DFT results

## hexagonal GaCu<sub>2</sub>La [P6<sub>3</sub>/mmc, hexagonal]
r2SCAN results
cell volume: 155.9 Å³
number of atoms in the cell: 8

## trigonal AlGaNP [P3m1, trigonal]
LDA results
cell volume (Z = 1): 60.32 Å³

## VMoSe3Te [P3m1]
rev-vdW-DF2 results
cell volume: 128.9 Å³
number of atoms in the cell: 6
volume per atom: 21.48 Å³

## monoclinic B<sub>7</sub>Se<sub>2</sub> [C2, monoclinic]
r2SCAN+rVV10 results
cell volume (Z = 4): 394.6 Å³

## tetragonal Al<sub>5</sub>CoLa [P4/mmm, tetragonal]
PET-OMat-S (machine-learned potential) results
cell volume (Z = 1): 130.6 Å³

## cubic AlB<sub>3</sub>As<sub>4</sub> [P-43m, cubic]
PBE results
cell volume (8 atoms): 130.5 Å³

## monoclinic Sc<sub>4</sub>Y<sub>3</sub>GdO<sub>12</sub> [Pm, monoclinic]
r2SCAN results
cell volume (Z = 1): 246.3 Å³

## monoclinic AsS<sub>2</sub> [C2, monoclinic]
r2SCAN+D3(BJ) results
cell volume: 563.7 Å³
number of formula units Z: 8
volume per atom: 23.49 Å³

## monoclinic In<sub>2</sub>TlRb<sub>3</sub>O<sub>6</sub> [C2/m, monoclinic]
r2SCAN results
cell volume: 382.3 Å³
number of formula units Z: 2

## tetragonal CoIrSr<sub>2</sub>Si<sub>2</sub> [P-4m2, tetragonal]
MS-PBEl results
cell volume (6 atoms): 145.6 Å³

## tetragonal Mn<sub>2</sub>WVTa<sub>4</sub> [P4/mmm, tetragonal]
r2SCAN results
cell volume: 122.2 Å³
number of atoms in the cell: 8

## tetragonal europium(II) sulfate [I4<sub>1</sub>/amd, tetragonal]
r2SCAN results
cell volume (Z = 4): 335.0 Å³

## monoclinic InDyI<sub>3</sub>Br [P2<sub>1</sub>/c, monoclinic]
r2SCAN+rVV10 results
cell volume (Z = 4): 975.4 Å³

## LaRhPO [P4/nmm]
r2SCAN results
cell volume (Z = 2): 139.7 Å³
volume per atom: 17.46 Å³

## scheelite zirconium germanate
PBEsol results
cell volume: 249.7 Å³
number of atoms in the cell: 24
volume per atom: 10.41 Å³

## pyrochlore yttrium dititanate [Fd-3m, cubic]
r2SCAN results
cell volume: 1030 Å³
number of atoms in the cell: 88
volume per atom: 11.70 Å³